MS2 run on rock-salt calcium telluride (space group Fm-3m) finished: unit cell volume (8 atoms) = 258.4 Å³
r2SCAN run on Ni4LaKAs4 (space group P4/mmm) finished: unit cell volume = 189.0 Å³, number of formula units Z = 1, volume per atom = 18.90 Å³
PET-OMat-S (machine-learned potential) run on chalcopyrite silver gallium telluride finished: unit cell volume = 507.6 Å³, number of formula units Z = 4
PET-OMAD-S (machine-learned potential) run on ZnLaSi (space group P-6m2) finished: unit cell volume = 64.87 Å³, number of atoms in the cell = 3